First-principles data

formula	symmetry	theory	result
MgCdSSe	R3m	PBEsol	cell volume (hexagonal axes) 304.0 Å³; number of atoms in the cell 12
GdScS$_{3}$	Pnma	r²SCAN	cell volume (Z = 4) 416.8 Å³; volume per atom 20.84 Å³
CuSnO$_{2}$	Pmm2	rev-vdW-DF2	cell volume (Z = 4) 257.9 Å³; volume per atom 16.12 Å³
InAl4P3As2	Cm	PBE	cell volume 457.3 Å³; number of atoms in the cell 20
PtCu$_{3}$Al$_{4}$	Im$\bar{3}$m	PBEsol	cell volume (Z = 2) 212.4 Å³
CeCdPO	R$\bar{3}$m	PBEsol	cell volume (hexagonal axes, Z = 6) 450.8 Å³
HfMoSi$_{2}$C$_{4}$	P3m1	PET-OMat-S (machine-learned potential)	cell volume (8 atoms) 99.16 Å³; volume per atom 12.39 Å³
Mn$_{4}$TlAl	Cmmm	HSEsol	cell volume (12 atoms) 148.1 Å³; volume per atom 12.35 Å³
Ba$_{17}$Ca$_{12}$	I$\bar{4}$3m	r²SCAN	cell volume 3363 Å³; number of formula units Z 2
BaAl$_{2}$TiO$_{6}$	R$\bar{3}$	vdW-DF2	cell volume (hexagonal axes, 30 atoms) 436.2 Å³
GdN	Fm-3m	r²SCAN	cell volume 123.0 Å³; number of atoms in the cell 8
LaNi2RuGa4	R-3m	r²SCAN	cell volume (hexagonal axes, 24 atoms) 397.4 Å³; volume per atom 16.56 Å³
Hf$_{6}$NO	R$\bar{3}$	PET-OMat-S (machine-learned potential)	cell volume (hexagonal axes, 24 atoms) 416.5 Å³
Hf3Zr3CoBi2	P-62m	PBEsol	cell volume (9 atoms) 189.6 Å³
PbGe	F-43m	LDA	cell volume (8 atoms) 249.5 Å³; volume per atom 31.18 Å³
ScCu$_{2}$GaO$_{4}$	P$\bar{3}$m1	r²SCAN+D3(BJ)-ATM	cell volume 93.75 Å³; number of atoms in the cell 8
RbScSnBr6	P312	r²SCAN+SOC	cell volume (Z = 1) 346.7 Å³
(COS)(CO$_{2}$)$_{5}$	P2$_{1}$	r²SCAN+rVV10	cell volume (Z = 2) 541.8 Å³; volume per atom 15.05 Å³
Mg$_{2}$HfTi$_{3}$O$_{10}$	Cm	PBEsol	cell volume 376.3 Å³; number of atoms in the cell 32
Ti$_{4}$AlSb	P$\bar{1}$	r²SCAN	cell volume 103.9 Å³; number of atoms in the cell 6
TiMo$_{2}$	P$\bar{3}$m1	PBEsol	cell volume (Z = 1) 45.95 Å³
PaMgCAs	P4/nmm	r²SCAN	cell volume 152.4 Å³; number of formula units Z 2
Sr$_{2}$ZrSnO$_{6}$	Pmm2	PBEsol	cell volume 137.2 Å³; number of formula units Z 1
TlTa$_{2}$S$_{4}$	R$\bar{3}$m	r²SCAN+rVV10	cell volume (hexagonal axes, 21 atoms) 436.8 Å³